First-principles data

Formula; Symmetry; Case; Functional; Remark; Result; expt.
amorphous 90.1HfO2–9.9Sc2O3 (mol%); -; -; r2SCAN+rVV10; a learned potential made the glass; "vibrational entropy at 300 K 2.42 k_B per atom; zero-point energy 67.4 meV/atom"; -
CuGa2 with Pt substituted for 1 of the 7 Cu atoms; -; -; r²SCAN; -; "volume change on forming from the elements -8.28 %; heat of formation -0.145 eV/atom; energy above competing phases 0.011 eV/atom"; -
orthorhombic Fe2CuZn; Cmm2; -; r²SCAN; -; "energy above hull 67 meV/atom; cohesive energy 3.66 eV/atom; states at Fermi level 0.39 per eV per atom; unenhanced Sommerfeld coefficient 3.64 mJ/(mol K²); density 8.20 g/cm³"; -
rhombohedral Ti5Os2; R-3m; -; r²SCAN; -; "energy above hull 0.0 meV/atom; cohesive energy 6.17 eV/atom; states at Fermi level 0.68 per eV per atom; unenhanced Sommerfeld coefficient 11.27 mJ/(mol K²); density 9.49 g/cm³; formation energy with spin-orbit coupling -0.502 eV/atom"; -
MgNi2Si2; I4/mmm; (100) surface, 5.7 Å film; PBEsol+DMFT; -; electronic heat capacity coefficient γ 6.155 mJ/(mol K²); -
cubic HfMnRuAl; F-43m; -; r²SCAN; -; "energy above hull 69 meV/atom; cohesive energy 5.40 eV/atom; states at Fermi level 0.53 per eV per atom; unenhanced Sommerfeld coefficient 4.96 mJ/(mol K²); density 9.58 g/cm³; formation energy with spin-orbit coupling -0.529 eV/atom"; -
rhombohedral Ta2W4Ti; R-3m; -; PBEsol+DMFT; -; electronic heat capacity coefficient γ 18.144 mJ/(mol K²); -
trigonal Cs2HfF6; P-3m1; -; r²SCAN; -; "vibrational entropy (50 K) 59.4 J/(mol K); vibrational entropy (100 K) 136.8 J/(mol K); vibrational entropy (200 K) 246.6 J/(mol K); vibrational entropy (298 K) 323.1 J/(mol K); vibrational entropy (600 K) 469.8 J/(mol K); vibrational entropy (1000 K) 582.3 J/(mol K)"; -
cubic AgRh2S4; Fd-3m; -; r²SCAN; -; "energy above hull 17 meV/atom; cohesive energy 4.15 eV/atom; states at Fermi level 0.87 per eV per atom; unenhanced Sommerfeld coefficient 14.35 mJ/(mol K²); density 5.72 g/cm³"; -
hexagonal VC2; P6/mmm; lattice fixed to that of VB2; PBEsol+DMFT; -; electronic heat capacity coefficient γ 6.633 mJ/(mol K²); -
tetragonal FeCuP; P4/nmm; -; r²SCAN; -; "energy above hull 114 meV/atom; cohesive energy 4.17 eV/atom; states at Fermi level 0.20 per eV per atom; unenhanced Sommerfeld coefficient 1.38 mJ/(mol K²); density 6.92 g/cm³"; -
orthorhombic Ru2Ni3AlSi4; Cmmm; -; PBEsol+DMFT; -; electronic heat capacity coefficient γ 6.90 mJ/(mol K²); -
cubic perovskite BaMoO3; Pm-3m; -; PBEsol+DMFT; -; electronic heat capacity coefficient γ 8.265 mJ/(mol K²); -
tetragonal Hf4Fe; I4/m; -; PBEsol+DMFT; -; electronic heat capacity coefficient γ 19.565 mJ/(mol K²); -
orthorhombic Ba7PS5; Cmcm; -; r2SCAN+rVV10; -; "energy above hull 39 meV/atom; cohesive energy 4.75 eV/atom; states at Fermi level 0.25 per eV per atom; unenhanced Sommerfeld coefficient 7.5 mJ/(mol K²); density 4.31 g/cm³"; -
V3W2Si3; Ibam; -; r²SCAN; -; "energy above hull 0.0 meV/atom; cohesive energy 5.98 eV/atom; states at Fermi level 0.65 per eV per atom; unenhanced Sommerfeld coefficient 12.32 mJ/(mol K²); density 9.38 g/cm³; formation energy with spin-orbit coupling -0.473 eV/atom"; -
tetragonal BSi2P; I-42d; -; r²SCAN; -; "lowest optical phonon at the zone centre (negative if imaginary) 218.5 cm⁻¹; mean linear thermal expansion coefficient at 300 K 3.303 10⁻⁶/K; mean Grüneisen parameter at 300 K 0.653; heat capacity at constant pressure at 300 K 70.04 J/(mol K); entropy at 298.15 K 56.80 J/(mol K)"; -
Sc2CrTeO8; Cmmm; -; r²SCAN; -; "vibrational entropy (50 K) 6 J/(mol K); vibrational entropy (100 K) 34 J/(mol K); vibrational entropy (200 K) 115 J/(mol K); vibrational entropy (298 K) 193 J/(mol K); vibrational entropy (600 K) 368 J/(mol K); vibrational entropy (1000 K) 514 J/(mol K)"; -
tetragonal Pd2PtAu; P4/mmm; -; PBEsol+DMFT; -; electronic heat capacity coefficient γ 15.536 mJ/(mol K²); -
monoclinic SrCoNiP2; C2; -; PBEsol+DMFT; -; electronic heat capacity coefficient γ 12.495 mJ/(mol K²); -
tetragonal TiV3; P4/nmm; -; PBEsol+DMFT; -; electronic heat capacity coefficient γ 21.284 mJ/(mol K²); V0.75Ti0.25 (alloy, bcc, Im-3m): Sommerfeld coefficient 10.6 mJ/(mol K²) (normal state)
RbAu2F8; P-1; -; r²SCAN; -; "energy above hull 55 meV/atom; cohesive energy 2.85 eV/atom; states at Fermi level 0.24 per eV per atom; unenhanced Sommerfeld coefficient 6.2 mJ/(mol K²); density 6.01 g/cm³; formation energy with spin-orbit coupling -1.552 eV/atom"; -
tetragonal Y2Ni3RhSi4; P-4m2; -; r²SCAN; -; "energy above hull 9 meV/atom; cohesive energy 5.58 eV/atom; states at Fermi level 0.45 per eV per atom; unenhanced Sommerfeld coefficient 10.6 mJ/(mol K²); density 6.31 g/cm³"; -
rhombohedral Tl3Mn3VS8; R-3m; -; r²SCAN; -; "energy above hull 46 meV/atom; cohesive energy 3.75 eV/atom; states at Fermi level 0.37 per eV per atom; unenhanced Sommerfeld coefficient 13.1 mJ/(mol K²); density 5.59 g/cm³; formation energy with spin-orbit coupling -0.777 eV/atom"; -